Calculations on Rh5Ba2B4 (Fmmm) with DFT-r2SCAN yield a volume of the conventional unit cell (Z = 4) of 662.2 Å³ and a volume per atom of 15.05 Å³. Calculations on NaClF6 (R-3) with DFT-PBEsol (remark: doubtful) yield a volume of the conventional unit cell (hexagonal axes) of 324.8 Å³ and a number of atoms in the cell of 24. Calculations on Re3Ti (Immm) with DFT-r2SCAN yield a volume of the conventional unit cell (Z = 2) of 118.6 Å³. Calculations on FeY2BaO6 (R-3) with MACE-MPA-0 (machine-learned potential) yield a volume of the conventional unit cell (hexagonal axes, 30 atoms) of 471.5 Å³ and a volume per atom of 15.72 Å³. With AM05, we obtain for CdAu2Y (Fm-3m) a volume of the conventional unit cell of 319.2 Å³ and a number of atoms in the cell of 16. With DFT (LDA), we obtain for W2O2I7Br (P1) a volume of the conventional unit cell (12 atoms) of 339.7 Å³. Calculations on C10H11NO4 (P-1) with r2SCAN+rVV10 yield a volume of the conventional unit cell of 464.9 Å³ and a number of atoms in the cell of 52. With r2SCAN+rVV10, we obtain for CrBi14O24 (P1) a volume of the conventional unit cell (Z = 1) of 638.0 Å³. With r2SCAN+rVV10, we obtain for Hf2O3Se (R-3m) a volume of the conventional unit cell (hexagonal axes) of 267.1 Å³, a number of atoms in the cell of 18 and a volume per atom of 14.84 Å³. With DFT (LDA), we obtain for Ca2Rb2AsSb (P4mm) a volume of the conventional unit cell of 212.2 Å³ and a number of atoms in the cell of 6. With AM05, we obtain for AlV3 (P4/mmm) a volume of the conventional unit cell (Z = 1) of 54.09 Å³. With rVV10, we obtain for SbS2 (C2) a volume of the conventional unit cell of 590.6 Å³, a number of atoms in the cell of 24 and a volume per atom of 24.61 Å³.